DFT results

## tetragonal PtCu₂Al intermetallic [I-4m2]
AM05 results
conventional cell volume: 102.7 Å³
number of atoms in the cell: 8

## rhombohedral SrNiMn₂ intermetallic [R3m]
HSE06 results
remark: not the ground state
volume of the unit cell (hexagonal axes): 289.4 Å³
number of formula units Z: 3
volume per atom: 24.11 Å³